Calculated properties

hafnon (hafnium silicate), Al replacing Si paired with P replacing Si by DFT (r2SCAN) (remark: Al_Si–P_Si(-2) has rearranged away from the named sites) -> binding energy Eb (positive = bound) for Al_Si′ + P_Si′ → (Al_Si-P_Si)′′ -0.17 eV
hafnium oxide (HfO₂) in Pca2₁, no. 29, Sc replacing Hf paired with an O vacancy defect by hybrid DFT (HSE06) -> binding energy Eb (positive = bound) for EF at midgap 0.82 eV, binding energy Eb (positive = bound) for neutral defects 3.63 eV
monoclinic gallium oxide, C replacing O paired with Li replacing Ga by PBE0 (remark: C_O–Li_Ga(-2) has rearranged away from the named sites) -> binding energy Eb (positive = bound) for C_O× + Li_Ga′′ → (C_O-Li_Ga)′′ -0.34 eV
IGZO (InGaZnO₄) in P2/m, no. 10, Si replacing Ga paired with a F interstitial defect, an ordered alloy by DFT (r2SCAN) (remark: Si_Ga–F_i(0) can rearrange into a lower defect; Si_Ga–F_i can rearrange into a lower defect; F_i can rearrange into a lower defect) -> binding energy Eb (positive = bound) for Si_Ga• + Fᵢ′ → (Si_Ga-Fᵢ)× 0.32 eV
4H-silicon carbide, O replacing C paired with P replacing C by hybrid DFT (HSE06) -> binding energy Eb (positive = bound) for O_C•• + P_C• → (O_C-P_C)••• -0.83 eV, binding energy Eb (positive = bound) for O_C× + P_C• → (O_C-P_C)• 1.10 eV
zinc-blende Si₀.₅Ge₀.₅, As replacing Si paired with a Si vacancy defect, an ordered alloy by DFT (r2SCAN) (remark: As_Si–v_Si(+1) can rearrange into a lower defect) -> binding energy Eb (positive = bound) for As_Si• + Vac_Si× → (As_Si-Vac_Si)• 0.18 eV
wurtzite AlN in P63mc, C on N's site next to a vacancy of Al by hybrid DFT (HSE06) (remark: C_N–v_Al(+2) can rearrange into a lower defect; C_N–v_Al(+2) may not be converged; C_N–v_Al can rearrange into a lower defect; v_Al can rearrange into a lower defect) -> binding energy Eb (positive = bound) for C_N• + Vac_Al• → (C_N-Vac_Al)•• 5.75 eV
m-zirconia, C replacing O paired with Ca replacing Zr by DFT (r2SCAN) (remark: the host may rearrange around C_O–Ca_Zr(+1)) -> binding energy Eb (positive = bound) for C_O••• + Ca_Zr′′ → (C_O-Ca_Zr)• 1.81 eV
wurtzite GaN in P63mc, Zn on Ga's site next to interstitial H by hybrid DFT (HSE06) -> binding energy Eb (positive = bound) for Zn_Ga′ + Hᵢ• → (Zn_Ga-Hᵢ)× 1.30 eV
ordered Hf₀.₅Zr₀.₅O₂ in Pc, no. 7, F replacing O paired with Sr replacing Hf, an ordered alloy by PBE0 (remark: the host may rearrange around F_O–Sr_Hf(+1)) -> binding energy Eb (positive = bound) for F_O• + Sr_Hf× → (F_O-Sr_Hf)• 0.51 eV
beta-silicon nitride, Hf replacing Si paired with a Si vacancy defect by DFT (r2SCAN) (remark: the host may rearrange around Hf_Si–v_Si(-2); Hf_Si–v_Si can rearrange into a lower defect; v_Si can rearrange into a lower defect) -> binding energy Eb (positive = bound) for Hf_Si× + Vac_Si′′ → (Hf_Si-Vac_Si)′′ 1.57 eV
α-quartz GeO2 in P3121, Hf on Ge's site next to Y on Ge's site by hybrid DFT (HSE06) (remark: Hf_Ge–Y_Ge(-1) is lower with its parts further apart; Y_Ge can rearrange into a lower defect) -> binding energy Eb (positive = bound) for Hf_Ge× + Y_Ge′ → (Hf_Ge-Y_Ge)′ -0.23 eV